Simulation summary

Compound  Space group  Method  Result
Ta2Si2O8(SO4)  Cc  DFT (r2SCAN)  elastic modulus c44 48.9 GPa; elastic modulus c55 49.9 GPa; elastic modulus c66 55.5 GPa; elastic modulus c15 -3.0 GPa; elastic modulus c25 -16.5 GPa; elastic modulus c35 -11.5 GPa
Ti3Ga2Sn  Cmmm, orthorhombic  DFT (r2SCAN)  elastic modulus c44 95.3 GPa; elastic modulus c55 95.4 GPa; elastic modulus c66 83.0 GPa
C6H12Cl2MnN4O2  P2_1/c, monoclinic  r²SCAN+rVV10  elastic modulus c46 -0.7 GPa
Ti2VCo3  P-3m1, trigonal  DFT (r2SCAN)  elastic modulus c11 289 GPa; elastic modulus c12 126 GPa; elastic modulus c13 107 GPa; elastic modulus c33 301 GPa; elastic modulus c44 82.3 GPa; elastic modulus c14 9.7 GPa
C8H12MnN10O2  Cc  r²SCAN+rVV10  elastic modulus c44 14.9 GPa; elastic modulus c55 4.4 GPa; elastic modulus c66 12.4 GPa; elastic modulus c15 1.7 GPa; elastic modulus c25 4.0 GPa; elastic modulus c35 4.4 GPa
MnSb2O6Se  C2/c, monoclinic  r²SCAN+U  elastic modulus c46 -13.2 GPa
Y2ZrAlN  P4/mmm, tetragonal  DFT (r2SCAN)  elastic modulus c11 205 GPa; elastic modulus c12 32.1 GPa; elastic modulus c13 66.2 GPa; elastic modulus c33 242 GPa; elastic modulus c44 74.5 GPa; elastic modulus c66 58.0 GPa
CaZn2Sb2  P-3m1  r²SCAN+rVV10  elastic modulus c11 106 GPa; elastic modulus c12 34.5 GPa; elastic modulus c13 27.3 GPa; elastic modulus c33 86.8 GPa; elastic modulus c44 7.0 GPa; elastic modulus c14 0.3 GPa
BaAuZn  P6_3/mmc, hexagonal  DFT (r2SCAN)  elastic modulus c11 66.9 GPa; elastic modulus c12 52.0 GPa; elastic modulus c13 31.4 GPa; elastic modulus c33 47.0 GPa; elastic modulus c44 11.7 GPa
CrNpOS2  C2/m, monoclinic  DFT (r2SCAN)  elastic modulus c46 1.1 GPa
Cd2Si2AsP3  C2, monoclinic  DFT (r2SCAN)  elastic modulus c46 1.1 GPa
Ni4PdPt  C2/m, monoclinic  DFT (r2SCAN)  elastic modulus c46 -22.2 GPa
LiYb2Cl5  C2/c, monoclinic  DFT (r2SCAN)  elastic modulus c46 -0.2 GPa
Mg2FeTaO6  P21/m  r²SCAN+U  elastic modulus c44 84.6 GPa; elastic modulus c55 83.1 GPa; elastic modulus c66 92.1 GPa; elastic modulus c15 1.7 GPa; elastic modulus c25 0.8 GPa; elastic modulus c35 4.7 GPa
Co3(SeO3)3·H2O  P-1, triclinic  r²SCAN+U  elastic modulus c44 22.7 GPa; elastic modulus c55 26.5 GPa; elastic modulus c66 22.2 GPa; elastic modulus c14 -3.2 GPa; elastic modulus c15 -0.4 GPa; elastic modulus c16 -1.8 GPa
Zr2Au6In  C2/m, monoclinic  DFT (r2SCAN)  elastic modulus c44 23.7 GPa; elastic modulus c55 56.4 GPa; elastic modulus c66 12.0 GPa; elastic modulus c15 -5.8 GPa; elastic modulus c25 14.6 GPa; elastic modulus c35 -0.3 GPa